VCo₂Pd [#166] (transition: Curie) was studied in r2SCAN linear response, where its mean-field TC from linear-response exchange parameters equals 1275 K, its Weiss temperature from linear-response exchange parameters equals -1677 K, its spin-wave bandwidth (linear response) equals 598 meV and its linear-response spin-wave stiffness constant equals 1978 meV Å².